Computed values

[r2SCAN + spin-orbit coupling] Rb2VS3 (Cmcm, orthorhombic): mL(V) with spins along the a direction = -0.015 μ_B, vanadium orbital moment m_orb for S ∥ c = -0.015 μ_B
[r2SCAN + spin-orbit coupling] CaCr4C4 (I4/m, tetragonal): chromium orbital moment m_orb for S ∥ c = -0.004 μ_B
[r2SCAN + spin-orbit coupling] TiMnRuIr (F-43m, cubic): orbital moment μL of Ti with magnetisation parallel to [1 −1 1] = 0.001 μ_B, orbital moment μL of Ru with magnetisation parallel to [1 −1 1] = 0.004 μ_B
[r2SCAN + spin-orbit coupling] FePt2Cu (Pmmm, orthorhombic): orbital moment μL of Cu for b-axis magnetisation = -0.002 μ_B
[r2SCAN + spin-orbit coupling] Sr3ScCrO6 (R-3c, rhombohedral): chromium orbital moment m_orb for S ∥ c = -0.021 μ_B, mL(Cr) with spins along the a direction = -0.022 μ_B
[r2SCAN + spin-orbit coupling] NbV3Se2S6 (Pmm2, orthorhombic): niobium orbital moment m_orb for S ∥ c = -0.004 μ_B, mL(Nb) with spins along the a direction = -0.004 μ_B, mL(Se) with spins along the a direction = 0.003 μ_B
[r2SCAN + spin-orbit coupling] V6InSb (Pm-3, cubic): orbital moment μL of V with magnetisation parallel to [111] = -0.018 μ_B, orbital moment μL of V with magnetisation parallel to [2 −1 −1] = -0.019 μ_B
[r2SCAN + spin-orbit coupling] NbFeRu2 (Fm-3m, cubic): mL(Nb) with spins along the a direction = -0.004 μ_B, mL(Fe) with spins along the a direction = 0.059 μ_B, mL(Ru) with spins along the a direction = 0.027 μ_B
[r2SCAN + spin-orbit coupling] CrGeWO6 (P42nm, tetragonal): chromium orbital moment m_orb for S ∥ c = -0.034 μ_B, tungsten orbital moment m_orb for S ∥ c = -0.128 μ_B, mL(Cr) with spins along the a direction = -0.026 μ_B, mL(W) with spins along the a direction = -0.097 μ_B
[r2SCAN + spin-orbit coupling] V3Mn4Co (P4/mmm, tetragonal): cobalt orbital moment m_orb for S ∥ c = 0.055 μ_B, mL(Co) with spins along the a direction = 0.053 μ_B
[r2SCAN + spin-orbit coupling] Co2Zn2Ge (P4/mbm, tetragonal): cobalt orbital moment m_orb for S ∥ c = 0.050 μ_B, mL(Co) with spins along the a direction = 0.057 μ_B
[r2SCAN + spin-orbit coupling] TiMnRh2 (Fm-3m, cubic): mL(Ti) with spins along the a direction = 0.003 μ_B, mL(Mn) with spins along the a direction = 0.009 μ_B, mL(Rh) with spins along the a direction = 0.019 μ_B